First-principles data

* CoCuSn2 (P-3m1): MACE-MPA-0 (machine-learned potential) unit cell volume 71.99 Å³, number of formula units Z 1
* CsNaMg2Bi2 (P4mm): DFT-PBEsol unit-cell volume 211.2 Å³, number of formula units Z 1, volume per atom 35.20 Å³
* OPd₁₆ (I4̄3m): DFT-r2SCAN volume of the conventional unit cell 502.9 Å³, number of atoms in the cell 34, volume per atom 14.79 Å³
* C₁₀H₈Br₂Cl₂N₂Pd (P1̄): rVV10 cell volume V 342.5 Å³, number of atoms in the cell 25, volume per atom 13.70 Å³
* SnGe5 (Imm2): GFN1-xTB (tight binding) volume of the conventional unit cell 304.8 Å³, number of atoms in the cell 12, volume per atom 25.40 Å³
* ordered ScIn₀.₅Ga₀.₅Se₃ (R3): DFT-PBEsol unit cell volume (hexagonal axes) 706.2 Å³, number of atoms in the cell 30
* NiSi₂Ta₂ (C2/m): DFT-r2SCAN volume of the conventional unit cell 279.9 Å³, number of atoms in the cell 20, volume per atom 13.99 Å³
* BaLa₂O₄ (Fd3̄m): DFT-r2SCAN cell volume 1155 Å³, number of atoms in the cell 56
* Hf₂NbSb (P4/mmm): DFT-PBEsol cell volume V (Z = 1) 80.14 Å³
* HgSi₂Sr₅ (I4/mcm): DFT-r2SCAN unit cell volume 1095 Å³, number of formula units Z 4, volume per atom 34.23 Å³
* InMnS₄Sc (Imma): DFT-r2SCAN volume of the conventional unit cell (28 atoms) 610.1 Å³
* Br₂Cu₄O₁₂PbSe₄ (C2/c): r2SCAN+U unit cell volume 1498 Å³, number of formula units Z 4
* Ag₂Ca₈Rh (C2/m): DFT-r2SCAN volume of the conventional unit cell (22 atoms) 741.2 Å³
* Al₂As₃In (P3m1): DFT (LDA) unit cell volume 122.2 Å³, number of formula units Z 1
* As₂K₄PSbSn₄ (Cm): DFT-r2SCAN volume of the conventional unit cell 778.0 Å³, number of formula units Z 2
* AlCu (Pm3̄m): LAK unit cell volume (Z = 1) 26.62 Å³
* Ca₄MgSr (P4/mmm): DFT (LDA) unit cell volume (Z = 1) 221.6 Å³
* ordered BaAu₃In₀.₅Al₀.₅ (C2/m): DFT-r2SCAN cell volume V 519.6 Å³, number of atoms in the cell 20
* PtAu2Al (I-4m2): DFT-r2SCAN volume of the conventional unit cell (8 atoms) 127.7 Å³
* NiAs-type zirconium monotelluride (P6₃/mmc): r2SCAN+rVV10 volume of the conventional unit cell (4 atoms) 95.32 Å³, volume per atom 23.83 Å³
* A15 triniobium germanide: r2SCAN+rVV10 conventional cell volume 135.3 Å³, number of formula units Z 2, volume per atom 16.91 Å³
* Pa₃Si (Pm3̄m): DFT-r2SCAN conventional cell volume (Z = 1) 87.60 Å³, volume per atom 21.90 Å³
* AgIn₃ (I4/mmm): SevenNet-0 (machine-learned potential) unit cell volume (8 atoms) 196.7 Å³
* RbS₃Ta (Cmc2₁): DFT-r2SCAN unit-cell volume (Z = 4) 585.8 Å³